Computed values

Calculations on ScNiAl3 (space group Pnma) with DFT-r2SCAN yield an ε2 at 3 eV excluding the intraband (Drude) term of 16 and an ε2 at 5 eV excluding the intraband (Drude) term of 9.6.
With r2SCAN+rVV10, we obtain for monoclinic RhCuTe4 (space group P2/m) an ε2 at 3 eV excluding the intraband (Drude) term of 14 and an ε2 at 5 eV excluding the intraband (Drude) term of 6.3.
With DFT-r2SCAN, we obtain for Sr5Al5Sn (space group P-6m2) an ε2 at 0.5 eV excluding the intraband (Drude) term of 21, an ε2 at 0.75 eV excluding the intraband (Drude) term of 20, an ε2 at 1 eV excluding the intraband (Drude) term of 25, an ε2 at 1.25 eV excluding the intraband (Drude) term of 29, an ε2 at 1.5 eV excluding the intraband (Drude) term of 24 and an ε2 at 2 eV excluding the intraband (Drude) term of 22.
Calculations on tetragonal CuPt2ScLa (space group I-4m2) with DFT-r2SCAN yield an ε2 at 0.5 eV excluding the intraband (Drude) term of 89, an ε2 at 0.75 eV excluding the intraband (Drude) term of 43, an ε2 at 1 eV excluding the intraband (Drude) term of 33, an ε2 at 1.25 eV excluding the intraband (Drude) term of 22, an ε2 at 1.5 eV excluding the intraband (Drude) term of 15 and an ε2 at 2 eV excluding the intraband (Drude) term of 14.
Calculations on orthorhombic ZnRhZr (space group Cmcm) with DFT-r2SCAN yield an ε2 at 0.5 eV excluding the intraband (Drude) term of 40, an ε2 at 0.75 eV excluding the intraband (Drude) term of 32, an ε2 at 1 eV excluding the intraband (Drude) term of 28, an ε2 at 1.25 eV excluding the intraband (Drude) term of 23, an ε2 at 1.5 eV excluding the intraband (Drude) term of 19 and an ε2 at 2 eV excluding the intraband (Drude) term of 14.
With DFT-r2SCAN, we obtain for Sc3WRu4 (space group R-3m) an ε2 at 0.5 eV excluding the intraband (Drude) term of 17, an ε2 at 0.75 eV excluding the intraband (Drude) term of 19, an ε2 at 1 eV excluding the intraband (Drude) term of 16, an ε2 at 1.25 eV excluding the intraband (Drude) term of 22, an ε2 at 1.5 eV excluding the intraband (Drude) term of 33 and an ε2 at 2 eV excluding the intraband (Drude) term of 30.
Calculations on tetragonal InCu3Pd4 (space group I4/mmm) with DFT-r2SCAN yield an ε2 at 3 eV excluding the intraband (Drude) term of 9.2 and an ε2 at 5 eV excluding the intraband (Drude) term of 5.1.
With DFT-r2SCAN, we obtain for monoclinic AuSc2Ge (space group P2_1/m) an ε2 at 3 eV excluding the intraband (Drude) term of 10 and an ε2 at 5 eV excluding the intraband (Drude) term of 10.